At the PBE level, Sn<sub>2</sub>Pb<sub>5</sub>Si in Pm shows a unit cell volume (Z = 1) of 310.6 Å³.
According to r²SCAN+U, Mg<sub>2</sub>As<sub>2</sub>O<sub>7</sub> in C2 has a unit-cell volume of 259.8 Å³ and a number of formula units Z of 2.
According to PET-OMAD-S (machine-learned potential), ScZnAlO4 in R3m has a unit cell volume (hexagonal axes, 21 atoms) of 226.1 Å³.
According to PBE, YWB<sub>2</sub> in Pnma has a cell volume of 211.5 Å³ and a number of atoms in the cell of 16.
According to Stillinger-Weber (force field), Zn2SeS in P-4m2 has a unit cell volume of 85.90 Å³ and a number of formula units Z of 1.
At the r2SCAN level, AgCuGa<sub>2</sub>O<sub>4</sub> in P-6m2 shows a volume of the conventional unit cell (8 atoms) of 91.84 Å³ and a volume per atom of 11.48 Å³.
According to r²SCAN+U, Li<sub>2</sub>CoO<sub>2</sub> in Ibca has a cell volume (Z = 16) of 788.8 Å³ and a volume per atom of 9.860 Å³.
At the r2SCAN level, Hf<sub>4</sub>CuP in P4/mcc shows a conventional cell volume (12 atoms) of 216.8 Å³ and a volume per atom of 18.07 Å³.
At the r2SCAN level, Cu<sub>3</sub>ZnAl<sub>2</sub> in Imma shows a conventional cell volume (Z = 4) of 304.7 Å³.
According to r²SCAN+rVV10, LaTa<sub>3</sub>W<sub>3</sub>MoSe<sub>14</sub> in P-6 has a volume of the conventional unit cell of 514.6 Å³ and a number of atoms in the cell of 22.
At the r2SCAN level, Ca<sub>2</sub>Mg<sub>3</sub>Pt<sub>2</sub>Sn in Cm shows a unit cell volume of 360.3 Å³ and a number of atoms in the cell of 16.
At the r²SCAN+rVV10 level, KPbCoO<sub>4</sub> in P2/c shows a unit-cell volume (14 atoms) of 206.1 Å³.
According to rev-vdW-DF2, TaZrC<sub>2</sub> in R-3m has a cell volume V (hexagonal axes, 24 atoms) of 285.4 Å³ and a volume per atom of 11.89 Å³.
According to PET-MAD-S 1.6 (machine-learned potential), Pd<sub>4</sub>Ag<sub>5</sub> in Immm has a volume of the conventional unit cell (18 atoms) of 292.0 Å³ and a volume per atom of 16.22 Å³.
At the SevenNet-l3i5 (machine-learned potential) level, ZnSe in P6<sub>3</sub>/mmc shows a conventional cell volume of 77.56 Å³ and a number of atoms in the cell of 4.
At the PBEsol+D3(BJ) level, CsClF<sub>6</sub> in R-3 shows a unit cell volume (hexagonal axes, 24 atoms) of 395.5 Å³ and a volume per atom of 16.48 Å³.